Simulation summary

Compound  Symmetry  Case  Functional  Remark  Result
Ca2MgIn  P4/mmm, No. 123  -  r²SCAN  -  elastic constant (C11) 77.4 GPa; elastic constant (C12) -3.9 GPa; elastic constant (C13) 24.4 GPa; elastic constant (C33) 49.6 GPa; elastic constant (C44) 38.2 GPa; elastic constant (C66) 10.3 GPa
ScNi2Al5  Immm, No. 71  -  r²SCAN  -  resistivity times mean free path along worst axis 15.2 ×10⁻¹⁶ Ω m²
LaScCu2As4  P4mm, No. 99  -  r²SCAN  -  states at the Fermi level per eV per atom of its element (La 5d) 0.17; states at the Fermi level per eV per atom of its element (La 4f) 0.062; states at the Fermi level per eV per atom of its element (Sc 3d) 0.22; states at the Fermi level per eV per atom of its element (Cu 3d) 0.12; states at the Fermi level per eV per atom of its element (As 4s) 0.022; states at the Fermi level per eV per atom of its element (As 4p) 0.26
SiF4 (silicon tetrafluoride)  I-43m, No. 217  at a pressure of 2 GPa  r2SCAN+D3(BJ)  doubtful  volume 13 Å³/atom
La8Y6Mg  R-3, No. 148  -  r²SCAN  -  cohesive energy 3.82 eV/atom; density 5.26 g/cm³
ScZr2NiCu2Ga3  Amm2, No. 38  -  r²SCAN  -  field gradient Vzz (Sc) -2.94 ×10²¹ V/m²; field gradient's asymmetry (Sc) 0.05; quadrupole coupling size (Sc) 15.6 MHz; highest NQR line (Sc) 3.35 MHz; field gradient Vzz (Zr) -5.84 ×10²¹ V/m²; field gradient's asymmetry (Zr) 0.37
Ba2CrO3F  P4/nmm, No. 129  -  GGA-PBEsol  doubtful  mean electron mass 0.53 m_e
Ag3BiCu3O8  C2/m  -  r²SCAN  -  theoretical band gap 0.0 eV
GdPt2Sn  P63/mmc, No. 194  -  r²SCAN  -  resistivity times mean free path along worst axis 24.4 ×10⁻¹⁶ Ω m²; spin polarisation of current -17 %
Pm-3m LaPd3(110) on F-43m ZnS(110)  -  -  r2SCAN+rVV10  this method failed a lab check: work of separation  work of separation 1.42 J/m²
Mg3NiO4  Pm-3m, No. 221  temperature: 300  Boltzmann equation in PBEsol  -  mean width of the phonons, as a share of their frequency, at 300 K by the Boltzmann equation in PBEsol 0.82 %; share of the lattice thermal conductivity that is tunnelling between modes at 300 K by the Boltzmann equation in PBEsol 1.48 %
NaLiMnSe3  P21/m, No. 11  -  HSE  -  theoretical band gap 0.0 eV
Fe5Ir7  Cmmm, No. 65  -  r²SCAN  -  net moment 0.2 μB/atom
InPSe3S  P1, No. 1  -  r2SCAN and r2SCAN+rVV10  signs depend on the cell's orientation  Pockels coefficient (r62) 0.82 pm/V; Pockels coefficient (r33) -0.58 pm/V; Pockels coefficient (r61) -0.53 pm/V; Pockels coefficient (r43) 0.51 pm/V; Pockels coefficient (r21) 0.25 pm/V; Pockels coefficient (r32) 0.14 pm/V
Zn2SnGeN4  I-4  -1% uniaxial strain along [001]  PBEsol0+SOC  -  theoretical smallest direct gap 2.641 eV
CsVF3  P63/mmc, No. 194  -  r²SCAN  -  theoretical band gap 2.6 eV